First-principles data

DFT (r2SCAN) run on Ru₅Ir₄ (I4/mmm) finished: theoretical density = 17.01 g/cm3, formation energy ΔEcp relative to the most competing phases = 43 meV/atom, cohesive energy per atom = 6.67 eV per atom, electronic density of states at the Fermi level N(EF) = 0.87 per eV per atom
DFT (r2SCAN) run on Y2NiGa2 (C2/m) finished: Ga 4p orbital occupancy per atom = 2.5, barycentre of the filled part of the Ga 4p band referenced to the Fermi energy = -1.95 eV
HSE06+SOC run on Ge3AsP2 (C2/m), holes finished: largest ratio of power factor to scattering time at 300 K = 6.8 ×10¹⁰ W/(m K² s), largest ratio of power factor to scattering time at 600 K = 15 ×10¹⁰ W/(m K² s), largest ratio of power factor to scattering time at 900 K = 22 ×10¹⁰ W/(m K² s)
r²SCAN+U shifted to the HSE06 gap run on Li₃Ti₃VO₈ (C2/m) finished: threshold energy for direct absorption of 10 per micrometer = 1.61 eV, coefficient of direct absorption for 589 nm light = 29 per μm, limiting efficiency of a 0.5-micrometre-thick solar cell based on the direct absorption spectrum = 29.8 %
r²SCAN with HSE06 band edges run on CuAuIn₂S₄ (Fmm2), Va_Au, Δμ at the growth limit of lowest defect ΔHf finished: formation energy at the VBM for charge state +1 = 0.86 eV, formation energy at the VBM for charge state 0 = 0.78 eV, formation energy at the VBM for charge state -1 = 0.94 eV
r²SCAN+U+rVV10 run on Tl₂MoOF₅ (I4mm) finished: distance to the convex hull = 18 meV/atom, theoretical density = 6.56 g/cm3, formation energy E_f calculated with spin–orbit coupling (SOC) = -2.255 eV per atom
r²SCAN with HSE06 band edges run on tetragonal lanthanum orthovanadate (I4₁/amd), Cl_O, Δμ at the growth limit of lowest defect ΔHf finished: formation energy with the Fermi level at midgap = 1.03 eV
r²SCAN+U run on BiMnF₅ (C2/c) finished: avg. Bader vol. (Bi) = 16.8 Å³, avg. Bader vol. (Mn) = 10.1 Å³, avg. Bader vol. (F) = 13.0 Å³
r²SCAN+SOC run on zinc-blende gallium(III) antimonide (F4̄3m) (remark: The undoped crystal's own electrons and holes change the coefficient by 10 μV/K or more up to 10¹⁸ per cm³ at 600 K and up to 10¹⁹ at 900 K, and the second set's often at heavier doping and lower temperature too. Those values, of which some even have their sign reversed, hang on the gap, and on giving electrons and holes the same relaxation time. r2SCAN usually makes a gap too narrow. HSE06 gives these bands a gap of 0.66 eV) finished: Seebeck coefficient S (undoped, DOS scattering, 300 K) = -471 uV/K, Seebeck coefficient S (undoped, DOS scattering, 600 K) = -251 uV/K, Seebeck coefficient S (undoped, DOS scattering, 900 K) = -182 uV/K
hybrid DFT (HSE06) run on hexagonal La2O3 (P-3m1), Ge on La's site next to interstitial H (remark: the host may rearrange around Ge_La–H_i(0)) finished: net magnetic moment of the defect with charge 0 = 0 μB
DFT (r2SCAN) run on La₆Ir₂C (P2₁/c), 193Ir Mössbauer spectrum finished: isomeric shift of iridium referred to Ir metal = 2.74 mm/s
r²SCAN+SOC run on Co₁₄Al (P4₂/mnm) finished: aluminum orbital moment m_orb for S ∥ a = -0.003 μB
DFT (r2SCAN) run on Zr₄Ru₂Rh (R3̄m) finished: reflectance at a wavelength of 450 nm = 49 %, reflectance at a wavelength of 550 nm = 46 %, reflectance at a wavelength of 633 nm = 53 %, reflectance at a wavelength of 650 nm = 54 %
r²SCAN+rVV10 run on a-Te₀.₅₅Se₀.₃₂Ge₀.₁₃ (remark: a learned potential made the glass; this method failed its lab check; its conductivities tend to be low) finished: Allen-Feldman thermal conductivity at 600 K = 0.129 W m⁻¹ K⁻¹
DFT (r2SCAN) run on CrPdP(112̄1) (P6̄2m), 2 P termination above 2 Cr finished: work function Φ = 4.68 eV
DFT (r2SCAN) run on Y₂Ni₄IrAs₃ (P4̄m2) finished: real part ε1 of the complex permittivity for 633 nm light = -0.26, imaginary part of the dielectric function at 633 nm = 16
DFT (r2SCAN) run on TaNi12Sn3 (P4/mmm) finished: CIE 1976 lightness = 81, a* (CIELAB colour) = 3, color parameter b* = 7, C* (CIELAB color) = 7
r²SCAN+rVV10 and r²SCAN run on InSbSe (Cm) finished: C46 = -4.2 GPa
HSE06+SOC run on Sr₅Bi₂OS (P4/mmm), holes finished: Seebeck coefficient S at T = 600 K and doping concentration 1e+18 cm⁻³ = 417 uV/K, Seebeck coefficient S at T = 600 K and doping concentration 1e+19 cm⁻³ = 226 uV/K, Seebeck coefficient S at T = 600 K and doping concentration 1e+20 cm⁻³ = 67 uV/K
DFT (r2SCAN) run on Pd4Au3Sb (I4/mmm), 121Sb Mössbauer spectrum finished: δIS (Sb, rel. to InSb) = 0.79 mm/s, Sb Mössbauer quadrupole coupling constant e²qQ = -2.62 mm/s, Sb-site Vzz = 5.99 ×10²¹ V/m², antimony electric field gradient (EFG) asymmetry parameter = 0.00
r²SCAN+rVV10 run on C15 LaCo₂ (Fd3̄m) finished: density of states within about 0.2 eV of the Fermi energy = 0.982 states/eV per atom, spin polarization near the Fermi level = -41.88 %, largest single-site spin moment (m_max) = 1.153 μB
r²SCAN+SOC run on HgInAsSe (R3m), holes (remark: The undoped crystal's own electrons and holes change the coefficient by 10 μV/K or more up to 10¹⁹ per cm³ at 300 K, up to 10¹⁹ at 600 K and up to 10²⁰ at 900 K, and the second set's often at heavier doping and lower temperature too. Those values, of which some even have their sign reversed, hang on the gap, and on giving electrons and holes the same relaxation time. r2SCAN can close a real gap) finished: Seebeck coefficient S at T = 300 K and doping concentration 1e+18 cm⁻³ = -18 uV/K, Seebeck coefficient S at T = 300 K and doping concentration 1e+19 cm⁻³ = 172 uV/K, Seebeck coefficient S at T = 300 K and doping concentration 1e+20 cm⁻³ = 102 uV/K, Seebeck coefficient S at T = 300 K and doping concentration 1e+21 cm⁻³ = 42 uV/K
r²SCAN shifted to the HSE06 gap+SOC run on CaMg₂I₆ (C2/m) finished: n(0) = 2.01, ε∞ = 4.06, index of refraction n for 589 nm light = 2.08, birefringence in the long-wavelength limit = 0.035, birefringence (λ = 589 nm) = 0.042, Abbe value = 23
DFT (r2SCAN) run on ZnSbF₅ (P2₁/c) finished: position of the strongest infrared absorption band = 413 cm⁻¹, infrared intensity IIR of the strongest IR-active phonon = 321 km/mol, total infrared intensity = 2393 km/mol, largest ωLO among the polar modes = 571 cm⁻¹